| Compound | Symmetry | Case | Method | Total magnetic moment per atom [μB/atom] |
|---|---|---|---|---|
| CoO | C2/m | - | r2SCAN+U+rVV10 | 0.00 |
| Cr1 N3 Ti2 | I4/mmm | (110) slab, film 8.4 angstroms in thickness | LDA | 0.44 |
| I1 Na1 Ni1 O6 | P312 | - | r2SCAN | 0.00 |
| Ag1 F5 Mg1 | P1̄ | - | r2SCAN | 0.00 |